| Compound | Symmetry | Theory | Unit cell volume (8 atoms) [Å³] | Volume per atom [Å³] |
|---|---|---|---|---|
| Ga2Al2As3Bi | Pm | RPBE | 216.4 | 27.05 |